crystal  symmetry  theory  remark  result
cubic BN(110)/cubic Cu₃NbS₄(110) stack  -  r2SCAN+rVV10 with HSE06 band edges  -  VBM of the film relative to the substrate -1.64 eV; CBM of the film relative to the substrate 1.58 eV
Y₃CuGa₃Sn₂  P-62m  r2SCAN meta-GGA  -  ρλ along the worst axis 22.2 ×10⁻¹⁶ Ω m²
V₂Mo₂SSe₇  P3m1  r2SCAN+rVV10  -  magnetic moment per atom 0.2 Bohr magnetons per atom
Sc₄RhPt₅  C2/m  r2SCAN meta-GGA  -  number of electrons in occupied 3d states per Sc atom 1.8; scandium 3d band centre (filled states only, Fermi level at zero) -3.16 eV; number of electrons in occupied 4d states per Rh atom 8.4; rhodium 4d band centre (filled states only, Fermi level at zero) -2.53 eV; number of electrons in occupied 5d states per Pt atom 9.0; platinum 5d band centre (filled states only, Fermi level at zero) -3.77 eV
TaZn  P4/nmm  GGA-PBEsol  -  cell volume per atom 16 Å³ per atom
SrAgPuS₃  Cmcm  r2SCAN shifted to the HSE06 gap  -  calculated E_onset − E_g 0.43 eV; photon energy at which the direct absorption coefficient reaches 10 μm⁻¹ 3.78 eV; optical absorption coefficient for vertical transitions at a wavelength of 589 nm 0.53 per μm; ideal solar conversion efficiency of a 0.5 micron thick PV cell without phonon-assisted absorption 14.8 %
MnSn  P6₃/mmc  r2SCAN meta-GGA  -  magnetic moment per atom 1.6 Bohr magnetons per atom
glassy La–Si–O (18.2 at.% La, 18.2 at.% Si and 63.6 at.% O)  -  HSE06 hybrid DFT  a learned potential made the glass  calculated band gap including tail states 5.83 eV
Ge₂TaO₆  P-31m  r2SCAN meta-GGA  -  site magnetic moment (max.) 0.34 μ_B; magnetization 0.00 T; absolute spin polarisation at the Fermi level 0.00 %; energy gain of the FM state over the most stable alternative spin configuration -9 meV per magnetic atom
Ta5MoMn4  P4/mmm  r2SCAN meta-GGA  -  number of electrons in occupied 5d states per Ta atom 4.0; tantalum 5d band centre (filled states only, Fermi level at zero) -2.62 eV; number of electrons in occupied 4d states per Mo atom 5.4; molybdenum 4d band centre (filled states only, Fermi level at zero) -2.23 eV; number of electrons in occupied 3d states per Mn atom 6.0; manganese 3d band centre (filled states only, Fermi level at zero) -1.78 eV
LaZn₂Si₂  I4/mmm  r2SCAN meta-GGA  -  shear modulus μ 40 GPa; Young's modulus 105 GPa
R-3m RbDyS2(0001) on P4/nmm LaSF(001)  -  r2SCAN+rVV10 with HSE06 band edges  4f levels left out  VBM of the film relative to the substrate 2.21 eV; CBM of the film relative to the substrate 2.99 eV
ScZrRu  Cmcm  r2SCAN meta-GGA  -  ρλ along the worst axis 18.6 ×10⁻¹⁶ Ω m²
YMn₂GeN  Cmcm  r2SCAN meta-GGA  -  ⟨V_Bader⟩(Y) 14.5 Å^3; ⟨V_Bader⟩(Mn) 12.7 Å^3; ⟨V_Bader⟩(Ge) 21.0 Å^3; ⟨V_Bader⟩(N) 14.3 Å^3
LiCa₃Cu₁₂O₁₆  Fm-3  HSE06 hybrid DFT  -  D_calc 5.67 g/cc; energy relative to the most stable decomposition products 54 meV/atom
WNi2Au  P4/mmm  PBEsol+DMFT  -  calculated bandgap 0.0 eV